Simulation summary

Calculations on MgSnO2 (P4/nmm) with LDA yield a unit-cell volume of 113.7 Å³ and a number of atoms in the cell of 8.

Calculations on Ba2Lu2O5 (No. 46) with r2SCAN yield a unit-cell volume (Z = 4) of 644.0 Å³.

Calculations on rock-salt LiCl (No. 225) with r²SCAN+rVV10 yield a unit-cell volume (8 atoms) of 131.2 Å³.

With MACE-MPA-0 (machine-learned potential), we obtain for Ag2LaNdO4 (No. 119) a unit-cell volume of 266.0 Å³, a number of atoms in the cell of 16 and a volume per atom of 16.63 Å³.